Computed values

tetragonal Sr3Fe2O5Br2 (I4/mmm) by r2SCAN+U+rVV10 => ρ_calc 5.14 g/cm^3, formation energy with respect to competing phases -19 meV/atom
trigonal Y2ThC3 (P-3m1) by DFT-r2SCAN => ρ_calc 7.07 g/cm^3, formation energy with respect to competing phases 249 meV/atom, cohesive energy (E_coh) 6.37 eV/atom, DOS(EF) 0.81 per eV per atom
trigonal AlSeBr (P3m1) by r2SCAN+D4 => formation energy per atom -1.12 eV/atom
CsClO3 (R3m) by DFT-HSE06 => computed bandgap 6.90 eV
orthorhombic KAsH2 (Imm2) by r2SCAN, of the electrons alone, at long wavelengths => optical index n 1.817, birefringence δ 0.207
tetragonal Li2CN2 (I4/mmm) by r2SCAN+rVV10 => ρ_calc 1.56 g/cm^3, formation energy with respect to competing phases -354 meV/atom, cohesive energy (E_coh) 4.89 eV/atom [experiment: density 1.51 g/cm³ (tetragonal)]
CsFe2As2 (I4/mmm), double counting: following, kelvin: 600 by PBEsol+DMFT at 600 K => proportion of states on the magnetic ions at the poorer edge of the DMFT band gap, defined as 0 if the gap is absent or set by a broad band 0.0 %
tetragonal ordered KMgSb0.25P0.75 (I4mm) by DFT-PBEsol => CBM effective mass 0.19 m₀